First-principles data

GdSc(BO3)2 [R-3] | r²SCAN | depth of the opposite-spin VBM below the overall VBM: 0.18 eV | conduction band edge splitting ΔE<sub>c</sub> between spin channels: 0.42 eV